DFT results

HgScO2F in Pmmm | DFT-HSE06 | unit cell volume (Z = 1): 87.35 Å³
FePd6Al in Fm-3m | DFT-r2SCAN | unit cell volume: 462.1 Å³ | number of formula units Z: 4
AgPbSeF in P4/nmm | DFT-PBEsol | unit cell volume (Z = 2): 156.0 Å³
Ba2AlSnAs in P2_1/m | MACE-MPA-0 (machine-learned potential) | cell volume: 365.0 Å³ | number of atoms in the cell: 10 | volume per atom: 36.50 Å³